{"compound": "CsRhSe3U", "space_group": "Cmcm, orthorhombic", "method": "r²SCAN+rVV10", "field gradient Vzz (Cs) [×10²¹ V/m²]": 8.34, "field gradient's asymmetry (Cs)": 0.41, "quadrupole coupling size (Cs) [MHz]": 0.692, "highest NQR line (Cs) [MHz]": 0.146, "field gradient Vzz (Rh) [×10²¹ V/m²]": -10.2, "field gradient's asymmetry (Rh)": 0.67}
{"compound": "CdMg2S3", "space_group": "Fdd2, orthorhombic", "system": "S-on-Cd antisite defect (SCd)", "method": "r²SCAN with HSE06 band edges", "transition level above valence band (+2/+1) [eV]": 0.40, "transition level below conduction band (+2/+1) [eV]": 3.17, "transition level above valence band (+1/0) [eV]": 1.10, "transition level below conduction band (+1/0) [eV]": 2.48, "transition level above valence band (0/-1) [eV]": 2.31, "transition level below conduction band (0/-1) [eV]": 1.26}